- rhombohedral Fe8Ga intermetallic (space group No. 148), (5-4-13)-oriented surface: r2SCAN E_surf 2.47 J/m2
- monoclinic lithium vanadium oxide Li5V3O8 (space group No. 12): r²SCAN+U G 78 GPa, tensile modulus 192 GPa
- SrCa3S4 (space group P4/mmm): r2SCAN single-crystal elastic constant C11 109 GPa, single-crystal elastic constant C12 43.3 GPa, single-crystal elastic constant C13 22.4 GPa, single-crystal elastic constant C33 131 GPa, single-crystal elastic constant C44 33.2 GPa, single-crystal elastic constant C66 54.1 GPa
- tetragonal cobalt manganese nitride Co3MnN4 (space group No. 121): r2SCAN magnetisation μ0M 0.045 T, DOS spin polarization at EF -7 %
- γ-InSe (space group R3m), -1.6% uniaxial strain along [11-20]: LDA atomic volume 28.0 A^3/atom
- monoclinic chromium tungsten nitride CrWN2 (space group No. 8), Fe_{Cr} center, 1 of 8 replaced: SOGGA (remark: doubtful: it includes the strain energy of another functional's geometry) substitutional energy 0.76 eV
- hexagonal SrPt2Cu3 intermetallic (space group No. 191): r2SCAN atomic volume 16.9 A^3/atom
- Hf3ZrO8 (space group P1): r2SCAN linear thermal expansion coefficient αa at 300 K 5.7 ppm/K, linear thermal expansion coefficient αb at 300 K 6.8 ppm/K, coefficient of thermal expansion (CTE) in the c direction at 300 K 8.0 ppm/K
- cubic YRh4Cd intermetallic (space group No. 216), spin-orbit: if heavy: isotropic Eliashberg theory in r²SCAN superconducting critical temperature Tc from the isotropic Eliashberg equations 3.3 K
- monoclinic Au3AgSn3 intermetallic (space group No. 8), lattice fixed to that of Ni3AgSn3: BEEF-vdW theoretical Eg 0.00 eV
- triclinic HoTe2O5Cl (space group No. 2): r²SCAN+rVV10 hole eff. mass (13° from [110]) 0.48 m_e, hole eff. mass (11° from [1−10]) 1.5 m_e, effective mass of holes at 4° to the ab-plane normal 11 m_e
- BaAu2O4 (space group I41/a), O vacancy, in equilibrium with the phases into which the crystal would decompose: r²SCAN with HSE06 band edges midgap formation energy 1.36 eV